Al2S2Se [No. 44] by r²SCAN -> mean atomic volume 22.9 Å3/atom
NiCs2P2S6 [No. 14] by r²SCAN+rVV10 and HSE06 -> high-frequency dielectric constant 4.12, ionic dielectric constant 3.32, refractive index 2.03, linear birefringence 0.310, sub-gap reflectivity R 0.115, electronic polarizability volume 34.6 Å³ per formula unit
BiBaBS4 [No. 12] by r²SCAN (remark: has imaginary modes; without LO-TO splitting) -> highest Γ-point phonon frequency 907 cm-1
Sc2Se2S [No. 12], hydrogen in an interstitial position by the study of a defect in DD-RSH-CAM (with r²SCAN's lattice and size correction) -> DD-RSH-CAM donor transition level below the conduction band minimum 0.13 eV, EA − E_VBM of the defect (DD-RSH-CAM) 1.69 eV, deepest defect level from the nearest band edge (DD-RSH-CAM) 0.13 eV, ΔE_form(H_i, q = +1, EF = E_VBM) from DD-RSH-CAM with a H2(g) reservoir 0.15 eV
Pt2Ce [No. 227] by PBE0 -> lattice parameter a 7.767 Å [experimental value: a = 7.71 Å (Cu2Mg type (C15))]
VTiGeC [No. 186] by r²SCAN -> mean atomic volume 12.5 Å3/atom
Al2Si2O7 [C2/m], Al on Si's site by r²SCAN with HSE06 band edges (remark: The perfect crystal gains by a distortion that a defect or a carrier set off in another calculation, so it is probably unstable at 0 K, and these numbers are for the undistorted form) -> zero-phonon line (ZPL) for electron capture at q = 0 5.32 eV, Franck–Condon relaxation energy on electron trapping by the 0 charge state 1.40 eV, ⟨ħω⟩ (e⁻ capture, initial q = 0) 77 meV, configuration-coordinate crossing-point barrier for electron capture by the 0 charge state 2.76 eV, PL band maximum ħω_max for radiative capture of a CBM electron in charge state 0 3.92 eV, emission FWHM at 300 K for electron capture in charge state 0 0.81 eV
LuMoO4 [C2/c], at 600 K by r²SCAN+U -> heat-carrier mean free path (median) 14 nm, median group velocity of heat-carrying phonons 2.9 km/s, median heat-carrier lifetime 4.3 ps